According to r²SCAN + SOC, brownmillerite-type In₂O₅Sr₂ has an undoped Seebeck coefficient at 900 K in the density-of-states scattering model of -749 μV/K.